* BaMnF5 in P212121, orthorhombic: r²SCAN+U shear modulus 21.7 GPa, Young's modulus 56.5 GPa, Poisson ratio 0.30, density 4.79 g/cm³, hydrostatic bulk modulus 44.3 GPa, universal anisotropy index 1.4
* MgRh3Ga2 in P-3m1, trigonal: r²SCAN shear modulus 94.8 GPa, Young's modulus 243 GPa, Poisson ratio 0.28, density 9.52 g/cm³, hydrostatic bulk modulus 186 GPa, universal anisotropy index 0.02
* YbNi4P2 in P42/mnm: r²SCAN shear modulus 83.1 GPa, Young's modulus 215 GPa, Poisson ratio 0.30, density 8.89 g/cm³, hydrostatic bulk modulus 175 GPa, universal anisotropy index 0.33
* TiMnCoGe in F-43m, cubic: r²SCAN shear modulus 133 GPa, Young's modulus 333 GPa, Poisson ratio 0.25, density 8.11 g/cm³, hydrostatic bulk modulus 221 GPa, universal anisotropy index 0.00
* Cr23C6-type Fe23B6: r²SCAN shear modulus 91 GPa, Young's modulus 235 GPa
* Sc2TiZnN in P4/mmm, tetragonal: r²SCAN shear modulus 101 GPa, Young's modulus 241 GPa, Poisson ratio 0.19, density 4.60 g/cm³, hydrostatic bulk modulus 130 GPa, universal anisotropy index 0.04
* RaPrCuS3 in Pnma, orthorhombic: r²SCAN+rVV10 shear modulus 34 GPa, Young's modulus 88 GPa
* Ti3SbN3 in P4/mmm, tetragonal, nonmagnetic calculation: r²SCAN shear modulus 97.6 GPa, Young's modulus 244 GPa
* YZr2 in Cmcm: r²SCAN shear modulus 34.5 GPa, Young's modulus 88.8 GPa, Poisson ratio 0.29, density 5.73 g/cm³, hydrostatic bulk modulus 68.6 GPa, universal anisotropy index 0.17
* cubic double perovskite strontium magnesium molybdate: r²SCAN shear modulus 91.1 GPa, Young's modulus 226 GPa, Poisson ratio 0.24, density 5.28 g/cm³, hydrostatic bulk modulus 144 GPa, universal anisotropy index 0.01
* Pd3Pt in Cmmm, orthorhombic: r²SCAN shear modulus 60.3 GPa, Young's modulus 165 GPa, Poisson ratio 0.37, density 14.2 g/cm³, hydrostatic bulk modulus 204 GPa, universal anisotropy index 0.89
* Li2CuNbSe2S2 in Cmm2: r²SCAN shear modulus 9 GPa, Young's modulus 24 GPa
* U3F12·H2O in Cm, monoclinic: r²SCAN+U shear modulus 40.0 GPa, Young's modulus 103 GPa, Poisson ratio 0.29, density 6.63 g/cm³, hydrostatic bulk modulus 81.1 GPa, universal anisotropy index 0.57
* Zr5N2 in C2/c, monoclinic: r²SCAN shear modulus 74 GPa, Young's modulus 192 GPa
* Li3NdSb2 in P-3m1, trigonal: r²SCAN shear modulus 34.9 GPa, Young's modulus 83.2 GPa, Poisson ratio 0.19, density 5.05 g/cm³, hydrostatic bulk modulus 45.0 GPa, universal anisotropy index 1.0
* double perovskite Sr2LaBiO6: r²SCAN shear modulus 53.5 GPa, Young's modulus 139 GPa, Poisson ratio 0.30, density 6.47 g/cm³, hydrostatic bulk modulus 117 GPa, universal anisotropy index 0.27
* TlBiMoO5 in P-1, triclinic: r²SCAN shear modulus 9 GPa, Young's modulus 23 GPa
* Zr4PdZn3 in P4/mmm: r²SCAN shear modulus 39.3 GPa, Young's modulus 106 GPa, Poisson ratio 0.35, density 7.54 g/cm³, hydrostatic bulk modulus 121 GPa, universal anisotropy index 1.4
* AgAl5S8 in F-43m, cubic: r²SCAN+rVV10 shear modulus 37 GPa, Young's modulus 98 GPa
* Ca2ZnSbAs in P21/m, monoclinic: r²SCAN+rVV10 shear modulus 16.3 GPa, Young's modulus 42.7 GPa, Poisson ratio 0.31, density 4.17 g/cm³, hydrostatic bulk modulus 33.9 GPa, universal anisotropy index 6.5
* orthorhombic molybdenum nickel boride: r²SCAN shear modulus 195 GPa, Young's modulus 486 GPa, Poisson ratio 0.24, density 8.85 g/cm³, hydrostatic bulk modulus 315 GPa, universal anisotropy index 0.15 [experiment: density 8.4 g/cm³]
* CaRh4P3 in P4/mmm, tetragonal: r²SCAN shear modulus 87.6 GPa, Young's modulus 224 GPa, Poisson ratio 0.28, density 7.56 g/cm³, hydrostatic bulk modulus 166 GPa, universal anisotropy index 0.48
* Ca2LaBiN in P4/mmm, tetragonal: r²SCAN+rVV10 shear modulus 43.2 GPa, Young's modulus 106 GPa, Poisson ratio 0.23, density 6.02 g/cm³, hydrostatic bulk modulus 65.8 GPa, universal anisotropy index 0.19
* ErFe3(BO3)4 in R32: r²SCAN+U shear modulus 62.7 GPa, Young's modulus 169 GPa, Poisson ratio 0.35, density 4.77 g/cm³, hydrostatic bulk modulus 176 GPa, universal anisotropy index 1.7